Computed values

LaSm3Bi8O18 (No. 8) was studied in DFT (r2SCAN) (remark: 4f moments left out), where its magnetic moment equals 0.00 μB per atom.

NaB2P2 (No. 25) was studied in DFT (PBEsol), where its magnetic moment equals 0.00 μB per atom.

Within DFT (r2SCAN), NbIr (P4/mmm) is found to have a magnetic moment of 0.00 μB per atom.

Within r2SCAN+rVV10, Ta2AsTe2 (No. 166) is found to have a magnetic moment of 0.00 μB per atom.

Within DFT (r2SCAN), SrPd2Hg (No. 166) is found to have a magnetic moment of 0.00 μB per atom.

CdNi2O4 (No. 141) was studied in DFT (r2SCAN) (remark: the magnetic order is undecided), where its magnetic moment equals 0.29 μB per atom.

Gd2Cr3Pt15 (No. 166) was studied in DFT (r2SCAN), where its magnetic moment equals 0.00 μB per atom.

YPd2Be3 (P6/mmm) was studied in DFT (PBEsol), where its magnetic moment equals 0.00 μB per atom.

Within DFT (r2SCAN), VBeB2 (No. 63) is found to have a magnetic moment of 0.00 μB per atom.

Within DFT (r2SCAN), Ta3MnCo8 (No. 115) is found to have a magnetic moment of 1.24 μB per atom.

SrScO3 (Pnma) was studied in DFT (PBE), where its magnetic moment equals 0.20 μB per atom.

Within r2SCAN+rVV10, Y2Br3 (yttrium sesquibromide) (No. 12) is found to have a magnetic moment of 0.00 μB per atom.

Within DFT (r2SCAN), Na2InReO6 (No. 14) is found to have a magnetic moment of 0.00 μB per atom.

Within r2SCAN+rVV10, orthorhombic copper(II) sulphide (No. 63) is found to have a magnetic moment of 0.00 μB per atom.

K2Si4O9 (potassium tetrasilicate) (No. 5) was studied in r2SCAN+rVV10, where its magnetic moment equals 0.00 μB per atom.

Within hybrid DFT (HSE06), cubic strontium tin oxide is found to have a magnetic moment of 0.00 μB per atom.

Within hybrid DFT (HSE06), MgBe(CN2)2 (No. 21) is found to have a magnetic moment of 0.00 μB per atom.

Within r2SCAN+U, Pb3VO5 (No. 63) (remark: the magnetic order is undecided) is found to have a magnetic moment of 0.11 μB per atom.

Within r2SCAN+rVV10, Cs2VSb2 (No. 72) is found to have a magnetic moment of 0.00 μB per atom.

SrFe3O4 (Pm-3n) was studied in r2SCAN+U (remark: the magnetic order is undecided), where its magnetic moment equals 0.00 μB per atom.

Within DFT (r2SCAN), LiGaAl (Cmcm) is found to have a magnetic moment of 0.00 μB per atom.

Within DFT (r2SCAN), MgCuGa (No. 74) is found to have a magnetic moment of 0.00 μB per atom.

RbInH2 (No. 12) was studied in DFT (r2SCAN), where its magnetic moment equals 0.00 μB per atom.

Within r2SCAN+D4, IrSe2Br (No. 29) is found to have a magnetic moment of 0.00 μB per atom.

Ba2MgCl6 (No. 189) was studied in r2SCAN+rVV10, where its magnetic moment equals 0.00 μB per atom.

Ni2MnAl (No. 225) was studied in DFT (r2SCAN), where its magnetic moment equals 1.20 μB per atom.

TiNb3P8 (Pm) was studied in DFT (r2SCAN), where its magnetic moment equals 0.00 μB per atom.

Within DFT (r2SCAN), RbY3S4 (No. 166) is found to have a magnetic moment of 0.00 μB per atom.

Y3SbO4 (No. 123) was studied in DFT (PBE), where its magnetic moment equals 0.00 μB per atom.

HgI (dimercury diiodide) (No. 166) was studied in HSE06+D3, where its magnetic moment equals 0.00 μB per atom.

Within DFT (PBE), NbF3 (niobium(III) fluoride) (No. 221) is found to have a magnetic moment of 0.00 μB per atom.

Tl2InTaTe4 (No. 121) was studied in r2SCAN+rVV10, where its magnetic moment equals 0.00 μB per atom.